crystal, symmetry, functional, cell volume [Å³], number of formula units Z
RuAl2, Pnma, r²SCAN+SOC, 166.2, 4